Ta3ZrTi2N6 (P4/mmm, tetragonal) | hybrid DFT (HSE06) | unit cell volume (Z = 1): 124.6 Å³ | volume per atom: 10.38 Å³
ZrTiWN3 (P3m1, trigonal) | DFT-PBEsol | unit cell volume: 61.69 Å³ | number of atoms in the cell: 6
cubic niobium carbide | DFT-PBE | unit cell volume: 90.27 Å³ | number of formula units Z: 4
zinc oxide (ZnO) (Pmmn, orthorhombic) | DFT (r2SCAN) | unit cell volume (28 atoms): 310.0 Å³
Rb2InScS4 (P-3m1, trigonal) | DFT (r2SCAN) | unit cell volume (Z = 1): 198.7 Å³ | volume per atom: 24.83 Å³
Sr2CaMgSi2 (P4/nmm, tetragonal) | LAK | unit cell volume: 340.1 Å³ | number of atoms in the cell: 12 | volume per atom: 28.34 Å³
A-type praseodymium(III) oxide (P-3m1, trigonal) | revTPSS | unit cell volume (Z = 1): 79.05 Å³ | volume per atom: 15.81 Å³
lutetium(III) selenide (Lu2Se3) (R-3c, rhombohedral) | optB86b-vdW | unit cell volume (hexagonal axes): 805.8 Å³ | number of formula units Z: 6 | volume per atom: 26.86 Å³
SrZr2N3 (P6_3mc, hexagonal) | DFT (r2SCAN) | unit cell volume: 163.9 Å³ | number of atoms in the cell: 12
LiBrO3·H2O (P1, triclinic) | rev-vdW-DF2 | unit cell volume: 91.28 Å³ | number of formula units Z: 1
ZnIn3PTe2Se2 (P1) | DFT-PBEsol | unit cell volume (Z = 1): 258.4 Å³
calcium peroxide (CaO2) (C2/c, monoclinic) | BLYP+D3(BJ) | unit cell volume (12 atoms): 154.5 Å³